Calculated properties

Task: estimate the DFT (r2SCAN) result for Cd2BiKF8 (space group Pmmm, No. 47).
Answer: nearest-neighbour bond length d(Cd–F) 2.23 Å, nearest-neighbour bond length d(Bi–F) 2.32 Å and nearest-neighbour bond length d(K–F) 2.53 Å

Task: estimate the r2SCAN with HSE06 band edges result for a Ti vacancy defect in Ti2Tm2O7 (space group Fd-3m, No. 227) (under the most favorable growth conditions for the defect).
Answer: formation energy at the VBM for charge state +1 3.60 eV, formation energy at the VBM for charge state 0 5.18 eV, formation energy at the VBM for charge state -1 6.93 eV, formation energy at the VBM for charge state -2 9.10 eV and formation energy at the VBM for charge state -4 12.02 eV